First-principles data

| Crystal | Space group | Theory | Bulk modulus [GPa] |
|---|---|---|---|
| Ga9Pt2Yb3 | #71 | r2SCAN | 91 |
| InScMnBr6 | #149 | r²SCAN+U+rVV10 | 20 |